First-principles data

| Crystal | Symmetry | Functional | R at λ = 450 nm [%] | R at λ = 550 nm [%] | R at λ = 633 nm [%] | R at λ = 650 nm [%] |
|---|---|---|---|---|---|---|
| BaPt₂Zn₄ | P4₂/mnm, No. 136 | DFT (r2SCAN) | 51 | 60 | 56 | 53 |
| buckhornite (Pb₂BiAuTe₂S₃) | - | r2SCAN+rVV10 | 47 | 42 | 39 | 38 |
| Sr2MgPd3Ge4 | P-4m2 | DFT (r2SCAN) | 39 | 64 | 66 | 67 |
| BaPtSn₂Si | I4mm, No. 107 | DFT (r2SCAN) | 55 | 52 | 51 | 50 |